Calculated properties

r²SCAN+rVV10 and r²SCAN run on SnAlInF6 (Cm) finished: electron polaron coupling constant α = 5.98, mean longitudinal optical phonon energy = 36 meV
r2SCAN run on Rb2B12H12 (Fm-3) finished: electron polaron coupling constant α = 3.15, electron polaron binding energy E_p = 58 meV, effective mass of the electron polaron = 1.1 m₀, mean longitudinal optical phonon energy = 18 meV
r2SCAN run on CdSeO4 (Pmn2_1) finished: electron polaron coupling constant α = 2.03, electron polaron binding energy E_p = 88 meV, effective mass of the electron polaron = 0.52 m₀, Fröhlich electron-phonon coupling parameter for holes = 7.45, mean longitudinal optical phonon energy = 42 meV
r²SCAN+rVV10 and r²SCAN run on SnBaF4 (P4/nmm) finished: electron polaron coupling constant α = 4.82, electron polaron binding energy E_p = 205 meV, mean longitudinal optical phonon energy = 40 meV
r²SCAN+rVV10 and r²SCAN run on AlZnSbTe (R3m) finished: electron polaron coupling constant α = 0.172, electron polaron binding energy E_p = 5.1 meV, effective mass of the electron polaron = 0.15 m₀, Fröhlich electron-phonon coupling parameter for holes = 0.280, stabilisation energy of the hole polaron = 8.3 meV, m* (hole polaron) = 0.37 m₀
r2SCAN run on Na2HPO3 (P2_1/c) finished: electron polaron coupling constant α = 6.44, Fröhlich electron-phonon coupling parameter for holes = 11.7, mean longitudinal optical phonon energy = 49 meV
r2SCAN run on ordered Sr0.5Ca0.5MgF4 (I-4) finished: electron polaron coupling constant α = 5.76, mean longitudinal optical phonon energy = 40 meV
r²SCAN+rVV10 and r²SCAN run on SbS2 (C2/m) finished: electron polaron coupling constant α = 1.03, electron polaron binding energy E_p = 22 meV, effective mass of the electron polaron = 0.41 m₀, Fröhlich electron-phonon coupling parameter for holes = 1.34, stabilisation energy of the hole polaron = 28 meV, m* (hole polaron) = 0.68 m₀
r2SCAN run on Y5La3O12 (P1) finished: electron polaron coupling constant α = 2.16, electron polaron binding energy E_p = 153 meV, effective mass of the electron polaron = 0.98 m₀, Fröhlich electron-phonon coupling parameter for holes = 6.11, mean longitudinal optical phonon energy = 69 meV
r2SCAN run on MgGe2O5 (P-1) finished: electron polaron coupling constant α = 1.60, electron polaron binding energy E_p = 122 meV, effective mass of the electron polaron = 0.46 m₀, Fröhlich electron-phonon coupling parameter for holes = 5.24, stabilisation energy of the hole polaron = 423 meV, mean longitudinal optical phonon energy = 74 meV
r2SCAN run on TaCu3Se3S (R3m) finished: electron polaron coupling constant α = 0.137, electron polaron binding energy E_p = 4.9 meV, effective mass of the electron polaron = 1.1 m₀, Fröhlich electron-phonon coupling parameter for holes = 0.107, stabilisation energy of the hole polaron = 3.8 meV, m* (hole polaron) = 0.73 m₀
r2SCAN run on Al4BaO7 (Pmn2_1) finished: electron polaron coupling constant α = 3.43, electron polaron binding energy E_p = 150 meV, effective mass of the electron polaron = 0.88 m₀, Fröhlich electron-phonon coupling parameter for holes = 16.1, mean longitudinal optical phonon energy = 42 meV
r2SCAN run on Ga2Li2GeS6 (Fdd2) finished: electron polaron coupling constant α = 2.46, electron polaron binding energy E_p = 97 meV, effective mass of the electron polaron = 2.3 m₀, Fröhlich electron-phonon coupling parameter for holes = 2.23, stabilisation energy of the hole polaron = 88 meV, m* (hole polaron) = 1.8 m₀
r2SCAN run on NaYB4H16 (C222_1) finished: electron polaron coupling constant α = 7.11, mean longitudinal optical phonon energy = 26 meV
r2SCAN run on alpha-Hf2O(PO4)2 (C2/m) finished: electron polaron coupling constant α = 3.98, electron polaron binding energy E_p = 320 meV, Fröhlich electron-phonon coupling parameter for holes = 6.67, mean longitudinal optical phonon energy = 76 meV
r2SCAN run on YZn3N3 (P63/mmc) finished: electron polaron coupling constant α = 0.515, electron polaron binding energy E_p = 34 meV, effective mass of the electron polaron = 0.18 m₀, mean longitudinal optical phonon energy = 66 meV
r2SCAN run on Ca6GeO8 (Fm-3m) finished: electron polaron coupling constant α = 1.90, electron polaron binding energy E_p = 139 meV, effective mass of the electron polaron = 0.61 m₀, Fröhlich electron-phonon coupling parameter for holes = 4.13, stabilisation energy of the hole polaron = 314 meV, mean longitudinal optical phonon energy = 72 meV
r²SCAN+rVV10 and r²SCAN run on AgCsBr2 (Cmcm) finished: electron polaron coupling constant α = 2.83, electron polaron binding energy E_p = 40 meV, effective mass of the electron polaron = 0.58 m₀, Fröhlich electron-phonon coupling parameter for holes = 6.86, mean longitudinal optical phonon energy = 14 meV
r2SCAN run on Li2OHI (Pnma) finished: electron polaron coupling constant α = 2.15, electron polaron binding energy E_p = 87 meV, effective mass of the electron polaron = 0.63 m₀, mean longitudinal optical phonon energy = 39 meV
r²SCAN+rVV10 and r²SCAN run on RhTe6Br3 (R-3c) finished: electron polaron coupling constant α = 1.00, electron polaron binding energy E_p = 15 meV, effective mass of the electron polaron = 0.45 m₀, Fröhlich electron-phonon coupling parameter for holes = 1.40, stabilisation energy of the hole polaron = 21 meV, m* (hole polaron) = 1.1 m₀
r2SCAN run on Sm2O2Te (I4/mmm) finished: electron polaron coupling constant α = 5.04, electron polaron binding energy E_p = 183 meV, effective mass of the electron polaron = 14 m₀, Fröhlich electron-phonon coupling parameter for holes = 2.03, stabilisation energy of the hole polaron = 70 meV, m* (hole polaron) = 0.89 m₀
r²SCAN+rVV10 and r²SCAN run on C4H8N2O6U (C2/c) finished: electron polaron coupling constant α = 15.6, Fröhlich electron-phonon coupling parameter for holes = 7.27, mean longitudinal optical phonon energy = 44 meV
r2SCAN run on Sb6O15S2 (Ccc2) finished: electron polaron coupling constant α = 4.00, electron polaron binding energy E_p = 194 meV, effective mass of the electron polaron = 3.0 m₀, Fröhlich electron-phonon coupling parameter for holes = 13.7, mean longitudinal optical phonon energy = 46 meV
r²SCAN+rVV10 and r²SCAN run on ordered SnSe0.25S0.75 (Pm) finished: electron polaron coupling constant α = 0.492, electron polaron binding energy E_p = 14 meV, effective mass of the electron polaron = 0.31 m₀, Fröhlich electron-phonon coupling parameter for holes = 0.778, stabilisation energy of the hole polaron = 23 meV, m* (hole polaron) = 0.65 m₀
r2SCAN run on CaPdB2O6 (R-3) finished: electron polaron coupling constant α = 2.81, electron polaron binding energy E_p = 186 meV, effective mass of the electron polaron = 6.2 m₀, Fröhlich electron-phonon coupling parameter for holes = 2.22, stabilisation energy of the hole polaron = 147 meV, m* (hole polaron) = 3.5 m₀
r²SCAN+rVV10 and r²SCAN run on ZnSr2P2 (Ibam) finished: electron polaron coupling constant α = 1.14, electron polaron binding energy E_p = 39 meV, effective mass of the electron polaron = 0.77 m₀, Fröhlich electron-phonon coupling parameter for holes = 1.16, stabilisation energy of the hole polaron = 40 meV, m* (hole polaron) = 0.76 m₀
r2SCAN run on InLa2SbO7 (Imma) finished: electron polaron coupling constant α = 1.74, electron polaron binding energy E_p = 107 meV, effective mass of the electron polaron = 0.54 m₀, Fröhlich electron-phonon coupling parameter for holes = 3.17, stabilisation energy of the hole polaron = 201 meV, m* (hole polaron) = 2.6 m₀
r2SCAN run on AuAgY2O4 (P-6m2) finished: electron polaron coupling constant α = 1.67, electron polaron binding energy E_p = 92 meV, effective mass of the electron polaron = 1.2 m₀, mean longitudinal optical phonon energy = 55 meV
r2SCAN run on Ir2NbScSb2 (Pmn2_1) finished: electron polaron coupling constant α = 0.332, electron polaron binding energy E_p = 9.4 meV, effective mass of the electron polaron = 0.63 m₀, Fröhlich electron-phonon coupling parameter for holes = 0.426, stabilisation energy of the hole polaron = 12 meV, m* (hole polaron) = 0.83 m₀
r2SCAN run on CaNa2P4O12 (P4/nbm) finished: electron polaron coupling constant α = 2.97, electron polaron binding energy E_p = 184 meV, effective mass of the electron polaron = 0.95 m₀, Fröhlich electron-phonon coupling parameter for holes = 5.60, mean longitudinal optical phonon energy = 60 meV
r2SCAN run on HfZnN2 (I-42d) finished: electron polaron coupling constant α = 0.766, electron polaron binding energy E_p = 59 meV, effective mass of the electron polaron = 0.71 m₀, mean longitudinal optical phonon energy = 77 meV
r²SCAN+U run on Ta3TiO6 (R-3) finished: electron polaron coupling constant α = 1.88, electron polaron binding energy E_p = 123 meV, Fröhlich electron-phonon coupling parameter for holes = 1.49, stabilisation energy of the hole polaron = 98 meV, mean longitudinal optical phonon energy = 64 meV